DFT results

Formula; Symmetry; System; Method; Result; measured
BN; P-6m2; +1.5% uniaxial strain along [0001]; rVV10; lowest q = 0 optical phonon frequency ν_opt (minus sign if imaginary) 43.58 cm-1; -
Mg4ZnO5; I4/mmm; at 12 GPa; DD-r²SCANH; theoretical band-gap energy 6.74 eV; -
Na2VCl5; C2/m; -; r²SCAN+U+rVV10; "E above hull 62 meV atom⁻¹; mass per unit volume 2.30 g/cc"; -
wurtzite AlN; P6_3mc; hydrogen-vacancy pair (H_i–V_N); hybrid DFT (HSE06); "binding energy (V_N⁺ + H_i⁻ ⇌ (V_N-H_i)⁰, energy cost of separating the pair) 1.46 eV; binding energy (V_N⁰ + H_i⁻ ⇌ (V_N-H_i)⁻, energy cost of separating the pair) 0.94 eV; binding energy (V_N⁻ + H_i⁻ ⇌ (V_N-H_i)²⁻, energy cost of separating the pair) 0.45 eV"; -
KNOF2; Pnma; -; DFT (r2SCAN); static εr 5.7; -
Fe3Al9Si; P63/mmc; -; DFT (r2SCAN); bulk modulus B0 122 GPa; -
corundum-type In2S3; -; -; DFT (r2SCAN); "mass per unit volume 4.85 g/cc; formation energy with respect to competing phases 21 meV atom⁻¹; crystal binding energy relative to isolated atoms 3.48 eV/atom"; "In2S3 (I41/amd): cohesive energy = 3.45 eV per atom (heats of formation); In2S3 (β, I41/amd): density = 4.63 g/cm³ (300 K)"
ZrMn2Al5; I4/mmm; -; DFT (r2SCAN); "ρλ along the worst axis 43.8 ×10⁻¹⁶ Ω m²; degree of spin polarization of the current -18 %"; -
YAu4GaAl2; R-3m; -; DFT (r2SCAN); "Vzz at the Al nucleus 3.30 ×10²¹ V/m²; asymmetry parameter of the electric field gradient at Al 0.00; Al quadrupolar coupling magnitude 11.7 MHz; highest ν_NQR(Al) 3.51 MHz"; -
Sr2MgPt4Si3; P-4m2; -; DFT (r2SCAN); "interband part of Im ε(ω) at a photon energy of 3 eV 7.8; interband part of Im ε(ω) at a photon energy of 5 eV 5.3"; -
Cu2AuPSe4; I-42m; -; DFT (r2SCAN); "band-gap shift per unit pressure 43.7 meV/GPa; theoretical volume deformation potential of the band gap aV -3.08 eV; theoretical dE_g^dir/d ln V -3.08 eV; inverse volume compressibility 70.5 GPa"; -
Na2CuAs; Cmcm; -; DFT (r2SCAN); "phonon contribution to the Helmholtz free energy (T = 50 K) 26 meV atom⁻¹; phonon contribution to the Helmholtz free energy (T = 100 K) 22 meV atom⁻¹; phonon contribution to the Helmholtz free energy (T = 200 K) 0.0 meV atom⁻¹; phonon contribution to the Helmholtz free energy (T = 298 K) -33 meV atom⁻¹; phonon contribution to the Helmholtz free energy (T = 600 K) -178 meV atom⁻¹; phonon contribution to the Helmholtz free energy (T = 1000 K) -429 meV atom⁻¹"; -
Ca4Mn2Al2O11; Fmmm; -; r²SCAN+U; "Vzz at the Mn nucleus 1.09 ×10²¹ V/m²; asymmetry parameter of the electric field gradient at Mn 0.11; Mn quadrupolar coupling magnitude 8.68 MHz; highest ν_NQR(Mn) 2.60 MHz"; -
CaLa; Pmmn; -; DFT (r2SCAN); mean atomic volume 40.2 A^3/atom; -
Y3Cu2Ga4; C2/m; -; DFT (r2SCAN); "average Bader volume per Y atom 15.9 Å^3; average Bader volume per Cu atom 19.5 Å^3; average Bader volume per Ga atom 22.2 Å^3"; -
Sn4SeS3; Pm; -2.4% biaxial strain in the (010) plane; hybrid DFT (HSE06); mean atomic volume 24.6 A^3/atom; -